DFT results

| Formula | Symmetry | Case | measured | Functional | Remark | Result |
|---|---|---|---|---|---|---|
| La2Ni4InSi3 | P-4m2, no. 115 | -3% strain applied along the [100] axis | - | PBEsol | - | volume 16.5 Å³/atom |
| Ti6Rh5Au | Immm | - | - | r2SCAN | - | nearest neighbours (Ti–Rh) 2.65 Å; nearest neighbours (Ti–Au) 2.78 Å |
| HfZr4N | C2/c, no. 15 | - | - | r2SCAN | metallic, and in good metals electrons carry most of the heat | bulk over shear modulus 1.99; longitudinal sound speed 5.11 km/s; transverse sound speed 2.80 km/s; mean sound speed 3.12 km/s; Debye temperature 343 K; minimum lattice thermal conductivity 0.81 W/(m K) |
| Sc3C2Sb | P63/mmc | - | - | r2SCAN | - | states at the Fermi level 0.53 per eV per atom |
| La2CrO2Se2 | P-1 | - | - | r²SCAN and HSE06 | - | highest polar longitudinal frequency 542 cm-1 |
| ZnBiI | Cmcm, no. 63 | -1.6% strain applied along the [001] axis | - | r²SCAN+D3(BJ) | - | lowest optical phonon at the zone centre (negative if imaginary) 12.16 cm⁻¹ |
| Ia-3 La2O3(110) on Fm-3m Ir(100) | - | - | - | r²SCAN+rVV10 | this method missed its lab check | electronic permittivity of the film along the normal 4.03 |
| Li2In2SiSe6 | Cc | - | - | r²SCAN+rVV10 | - | elastic constant (C11) 53.5 GPa; elastic constant (C12) 21.6 GPa; elastic constant (C13) 15.6 GPa; elastic constant (C22) 40.1 GPa; elastic constant (C23) 14.7 GPa; elastic constant (C33) 61.6 GPa |
| As2Se2S | R-3m | - | - | r²SCAN + spin-orbit coupling | The undoped crystal's own electrons and holes change the coefficient by 10 μV/K or more up to 10¹⁸ per cm³ at 600 K and up to 10¹⁹ at 900 K, and the second set's often at heavier doping and lower temperature too. Those values hang on the gap, and on giving electrons and holes the same relaxation time. r2SCAN usually makes a gap too narrow. HSE06 gives these bands a gap of 0.80 eV | undoped conductivity over relaxation time (a, 300 K) 2.8e-05 ×10¹⁸ per Ω m s; undoped conductivity over relaxation time (a, 600 K) 0.029 ×10¹⁸ per Ω m s; undoped conductivity over relaxation time (a, 900 K) 0.43 ×10¹⁸ per Ω m s; undoped conductivity over relaxation time (c, 300 K) 1.2e-05 ×10¹⁸ per Ω m s; undoped conductivity over relaxation time (c, 600 K) 0.012 ×10¹⁸ per Ω m s; undoped conductivity over relaxation time (c, 900 K) 0.17 ×10¹⁸ per Ω m s |
| YAuSe2 | Ama2, no. 40 | - | - | r2SCAN | - | energy above hull 88 meV/atom; cohesive energy 4.47 eV/atom; density 7.71 g/cm³; formation energy with spin-orbit coupling -1.312 eV/atom |
| TaGa | P21/m, no. 11 | - | - | PBEsol | - | volume 16.0 Å³/atom |
| Ca2Cu3AlGe4 | P-4m2 | - | - | r2SCAN | - | calculated band gap 0.00 eV |
| Ba3Sr9Al4O16F4 | P422, no. 89 | - | - | r2SCAN | - | energy above hull 0.0 meV/atom; cohesive energy 5.74 eV/atom; density 5.16 g/cm³ |
| cubic CdS (111)B covered by cubic Pt (111), lattice match 2 | - | - | Pt on CdS: Schottky barrier for electrons 1.1 eV (300 K, n-type, chemically prepared surface, photoelectric) | r²SCAN+rVV10 with HSE06 band edges | this method failed a lab check: a barrier's change between two metals on one substrate | electron barrier 0.181 eV; hole barrier 1.93 eV |
| ZnNiMnF6 | P-31c, no. 163 | - | - | r²SCAN+U | - | rms displacement at 298 K (F, c) 0.108 Å; rms displacement at 298 K (F, perpendicular to c) 0.101 Å |
| NdBiO3 | R3c | - | - | HSE06 | 4f levels left out | calculated band gap 4.25 eV |
| Eu3Ir4Ge4 | I-43m, no. 217 | - | - | r2SCAN | - | volume 20.3 Å³/atom |
| C14H16CuN8O10 | P-1, no. 2 | - | - | r²SCAN+rVV10 | - | nearest neighbours (Cu–N) 1.95 Å |
| C4H14F4N2Si | P21/c, no. 14 | - | - | r²SCAN+rVV10 | - | electrons per atom (filled shells, N 2p) 4.1; band centre from the valence band top (filled shells, N 2p) -3.98 eV; electrons per atom (filled shells, H 1s) 0.7; band centre from the valence band top (filled shells, H 1s) -3.97 eV; electrons per atom (filled shells, Si 3p) 0.8; band centre from the valence band top (filled shells, Si 3p) -4.22 eV |
| Zr3Hf3GeSi2 | P-62m | - | - | HSE06 | - | calculated band gap 0.00 eV |
| Ge2SeTe | R3m | neutral Te vacancy, 28-atom cell, from the pure elements | - | HSE06 | doubtful: it includes the strain energy of another functional's geometry | defect formation energy 2.56 eV |
| CdMoTeO6 | P-421m, no. 113 | substitutional Tm impurity at the Cd site (TmCd), Δμ at the growth limit of lowest defect ΔHf | - | r²SCAN+rVV10 with HSE06 band edges | further charges may be stable | formation energy with Fermi level at valence band top (charge +1) -2.57 eV |
| Ca2FeTaO6 | P21/m | - | - | r²SCAN+U shifted to the HSE06 gap | - | refractive index at long wavelengths 2.11; electronic permittivity 4.44; refractive index at 589 nm 2.18; birefringence at long wavelengths 0.008; birefringence at 589 nm 0.018; Abbe number 21 |
| CaFeSiO5 | C2/c | - | - | r²SCAN+U | - | volume 11.1 Å³/atom |